Computed values

Boltzmann equation in r2SCAN predicts that AlSiCN in R3m (temperature: 300, grain: 2) has a mean lattice thermal conductivity at 300 K by the Boltzmann equation in r2SCAN of 258.95 W/(m K), a lattice thermal conductivity in its worst direction at 300 K by the Boltzmann equation in r2SCAN of 220.37 W/(m K), a ratio of the best direction's lattice thermal conductivity to the worst's at 300 K by the Boltzmann equation in r2SCAN of 1.26, a mean width of the phonons, as a share of their frequency, at 300 K by the Boltzmann equation in r2SCAN of 0.16 %, a share of the lattice thermal conductivity that is tunnelling between modes at 300 K by the Boltzmann equation in r2SCAN of 0.21 % and a mean lattice thermal conductivity in grains of 2 nm at 300 K by the Boltzmann equation in r2SCAN of 4.67 W/(m K).
Boltzmann equation in r2SCAN predicts that NaHoSe$_{2}$ in R$\bar{3}$m (temperature: 300, grain: 20) has a mean lattice thermal conductivity at 300 K by the Boltzmann equation in r2SCAN of 3.35 W/(m K), a lattice thermal conductivity in its worst direction at 300 K by the Boltzmann equation in r2SCAN of 1.41 W/(m K), a ratio of the best direction's lattice thermal conductivity to the worst's at 300 K by the Boltzmann equation in r2SCAN of 3.07, a mean width of the phonons, as a share of their frequency, at 300 K by the Boltzmann equation in r2SCAN of 1.78 %, a share of the lattice thermal conductivity that is tunnelling between modes at 300 K by the Boltzmann equation in r2SCAN of 3.30 % and a mean lattice thermal conductivity in r2SCAN at 300 K in grains of 20 nm of 1.83 W/(m K).